Task: estimate the r2SCAN+U result for CoPtSbO6 (space group P42nm).
Answer: energy above hull 12 meV/atom, density 8.03 g/cm³ and formation energy with spin-orbit coupling -1.223 eV/atom

Task: estimate the r2SCAN meta-GGA result for NaCaLaF6 (space group P3, #143).
Answer: energy above hull 1 meV/atom, cohesive energy 5.45 eV/atom and density 4.40 g/cm³